{"formula": "monoclinic VCu", "sg": "P21/m, No. 11", "xc": "hybrid DFT (HSE06)", "remark": "doubtful", "average band velocity magnitude at E_F [10⁵ m/s]": 4.103}